DFT results

Crystal & Symmetry & Method & Isotropic aggregate V_P [km/s] & v_t (polycrystal) [km/s] & θ_D^el [K] \\
\hline
KNaYScTe4 & P2/m & DFT-PBEsol & 3.492 & 1.999 & 209.3 \\
AgCuNi2Ti8 & I4/mmm & DFT-HSE06 & 5.890 & 2.993 & 401.8 \\